First-principles data

[r2SCAN] Ag3HgRu4O12 (space group C2/m): volume of the unit cell (Z = 2) = 523.2 Å³, volume per atom = 13.08 Å³
[MACE-MPA-0 (machine-learned potential)] Tl3TaS2Se2 (space group Fmm2): volume of the unit cell = 981.8 Å³, number of atoms in the cell = 32
[LDA] TiRuAu2 (space group P4/mmm): volume of the unit cell = 59.90 Å³, number of atoms in the cell = 4
[r2SCAN+rVV10] orthorhombic NiFeCaSi2 (space group #22): volume of the unit cell = 892.8 Å³, number of atoms in the cell = 60
[PBE] alpha-PbMgNa2: volume of the unit cell = 235.8 Å³, number of formula units Z = 2
[r2SCAN] tetragonal GaPt2MgBa (space group #119): volume of the unit cell = 217.5 Å³, number of formula units Z = 2
[rVV10] Cd3Ga3Te2SeI3 (space group P31m): volume of the unit cell (12 atoms) = 400.2 Å³
[r2SCAN+U+rVV10] orthorhombic ReVBr6 (space group #58): volume of the unit cell = 449.8 Å³, number of atoms in the cell = 16
[r2SCAN] tetragonal YTeCl (space group #129): volume of the unit cell = 153.1 Å³, number of formula units Z = 2, volume per atom = 25.52 Å³
[r2SCAN+SOC] tetragonal Bi2Zn2RbCs (space group #99): volume of the unit cell = 211.4 Å³, number of formula units Z = 1
[r2SCAN] ZrRuSb (space group F-43m): volume of the unit cell (12 atoms) = 251.8 Å³, volume per atom = 20.98 Å³
[SG4] orthorhombic KRb2As (space group #63): volume of the unit cell (16 atoms) = 643.5 Å³
[N12] orthorhombic Au2Ru2MoTa (space group #38): volume of the unit cell = 191.0 Å³, number of atoms in the cell = 12
[LDA] cubic Sr4SeS3 (space group #221): volume of the unit cell = 213.1 Å³, number of formula units Z = 1, volume per atom = 26.63 Å³
[PBE] tetragonal ordered CdSe0.5Te0.5 (space group #115): volume of the unit cell (4 atoms) = 131.8 Å³
[vdW-DF3-opt2] MoF5 (space group C2/m): volume of the unit cell (Z = 8) = 680.6 Å³
[PBEsol] hexagonal HgPdY (space group #189): volume of the unit cell = 187.1 Å³, number of formula units Z = 3, volume per atom = 20.79 Å³
[PBE] hexagonal CrTaN2 (space group #174): volume of the unit cell (Z = 3) = 125.1 Å³
[r2SCAN] orthorhombic Ni2Y3Ge3Si (space group #38): volume of the unit cell = 343.3 Å³, number of atoms in the cell = 18
[PET-MAD-S 1.6 (machine-learned potential)] orthorhombic In5As3S3 (space group #25): volume of the unit cell (11 atoms) = 313.8 Å³, volume per atom = 28.53 Å³
[PET-OMAD-S+D3(BJ) (machine-learned potential)] tetragonal AlGaAs2 (space group #115): volume of the unit cell = 177.1 Å³, number of formula units Z = 2
[HSE06] rhombohedral In4Te3 (space group #166): volume of the unit cell (hexagonal axes, Z = 3) = 641.1 Å³
[PBEsol] tetragonal ZnCu2Sc (space group #123): volume of the unit cell = 57.61 Å³, number of formula units Z = 1
[r2SCAN] tetragonal InRu3V2 (space group #123): volume of the unit cell (Z = 1) = 86.80 Å³, volume per atom = 14.47 Å³